DFT results

Calculations on ZnPd₃Sc₄ (P4/mmm, No. 123) with optB88-vdW yield a volume per atom of 18 Å^3/atom. Calculations on NpLi₃Ge₂Se₆ (C2/m, No. 12) with r2SCAN yield a volume per atom of 22 Å^3/atom. With MACE-MPA-0 (machine-learned potential), we obtain for Pb4MgSe2Te3 (R3m) a volume per atom of 31 Å^3/atom. Calculations on SnGeS₂ (Pmc2₁, No. 26) with r2SCAN+rVV10 yield a volume per atom of 23 Å^3/atom.